- LiGeSbO₄ [#1]: r2SCAN+U volumetric mass density 4.41 g/cm3
- CsLaP₄O₁₂ [#4]: DFT-r2SCAN volumetric mass density 3.28 g/cm3, energy relative to competing phases -17 meV atom⁻¹, cohesive energy (E_coh) 5.57 eV per atom
- Li2As [Fm-3m]: DFT-PBEsol volumetric mass density 2.75 g/cm3, D(E_F) 0.69 per eV per atom
- MnPSe3 [R-3]: r2SCAN+rVV10 volumetric mass density 4.58 g/cm3, energy relative to competing phases -78 meV atom⁻¹, cohesive energy (E_coh) 3.53 eV per atom
- RbMnCl3 [Pm-3m]: r2SCAN+U+rVV10 volumetric mass density 3.21 g/cm3, energy relative to competing phases -11 meV atom⁻¹; vs observed: RbMnCl3 (hexagonal, hexagonal BaTiO3 type, P63/mmc): density = 3.107 g/cm³ (X-ray density)
- BeICl [#15]: r2SCAN+rVV10 volumetric mass density 3.26 g/cm3, cohesive energy (E_coh) 3.38 eV per atom
- CsRh₂P₂ [#139]: DFT-PBE volumetric mass density 5.86 g/cm3, energy relative to competing phases -139 meV atom⁻¹, cohesive energy (E_coh) 4.59 eV per atom, D(E_F) 0.30 per eV per atom
- LiAlH4 [P3121]: DFT-r2SCAN volumetric mass density 0.81 g/cm3, energy relative to competing phases 39 meV atom⁻¹, cohesive energy (E_coh) 2.61 eV per atom; vs observed: LiAlH4 (P21/c): density = 0.917 g/cm³ (relative density), cohesive energy = 1472.7 kJ/mol (298.15 K, atomisation enthalpy at 298 K)
- NaAsTe₂ [#7]: r2SCAN+rVV10 volumetric mass density 4.86 g/cm3, cohesive energy (E_coh) 2.71 eV per atom
- barium orthosilicate [#164]: DFT-PBE volumetric mass density 4.95 g/cm3, energy relative to competing phases 81 meV atom⁻¹, cohesive energy (E_coh) 5.87 eV per atom; vs observed: Ba2SiO4 (Pnma): density = 5.4 g/cm³
- KLaCuO₂(CO₃) [#100]: DFT-r2SCAN volumetric mass density 4.72 g/cm3, energy relative to competing phases 33 meV atom⁻¹, cohesive energy (E_coh) 5.52 eV per atom
- TlPbTeBr [#63]: r2SCAN+rVV10 volumetric mass density 7.67 g/cm3, cohesive energy (E_coh) 3.07 eV per atom
- InTeF₇ [#4]: r2SCAN+rVV10 volumetric mass density 4.56 g/cm3, energy relative to competing phases 27 meV atom⁻¹, cohesive energy (E_coh) 3.76 eV per atom
- CrBe2C2 [P63/mmc]: DFT-r2SCAN volumetric mass density 4.23 g/cm3, cohesive energy (E_coh) 5.32 eV per atom, D(E_F) 0.18 per eV per atom
- KMnO₂ [#33]: r2SCAN+U volumetric mass density 3.44 g/cm3
- Pb₃AlF₉ [#148]: r2SCAN+rVV10 volumetric mass density 7.24 g/cm3, cohesive energy (E_coh) 4.59 eV per atom
- LiSr(O₂)₃ [#148]: DFT-PBE volumetric mass density 3.34 g/cm3, energy relative to competing phases 81 meV atom⁻¹, cohesive energy (E_coh) 3.72 eV per atom, D(E_F) 0.34 per eV per atom
- CdInGaS₄ [#160]: r2SCAN+rVV10 volumetric mass density 4.38 g/cm3, energy relative to competing phases 87 meV atom⁻¹, cohesive energy (E_coh) 3.50 eV per atom; vs observed: CdInGaS4 (hexagonal): density = 4.19 g/cm³ (X-ray density)
- gallium vanadate [#82]: DFT-r2SCAN volumetric mass density 2.63 g/cm3, cohesive energy (E_coh) 5.44 eV per atom
- La₂I [#194], treated as non-magnetic: r2SCAN+rVV10 volumetric mass density 6.03 g/cm3, cohesive energy (E_coh) 4.06 eV per atom, D(E_F) 1.985 per eV per atom
- AuInO2 [P63/mmc]: DFT-r2SCAN volumetric mass density 9.68 g/cm3, energy relative to competing phases 26 meV atom⁻¹, cohesive energy (E_coh) 4.05 eV per atom
- LaEuMg [#69]: DFT-PBE volumetric mass density 4.94 g/cm3, energy relative to competing phases 105 meV atom⁻¹, cohesive energy (E_coh) 2.53 eV per atom, D(E_F) 1.40 per eV per atom
- Li4IrPdPt2 [P-6m2]: r2SCAN+rVV10 volumetric mass density 11.15 g/cm3, energy relative to competing phases 16 meV atom⁻¹, cohesive energy (E_coh) 4.28 eV per atom, D(E_F) 0.39 per eV per atom
- Ba₂Fe(CN)₆ [#147]: r2SCAN+rVV10 volumetric mass density 3.62 g/cm3, energy relative to competing phases 95 meV atom⁻¹, cohesive energy (E_coh) 6.09 eV per atom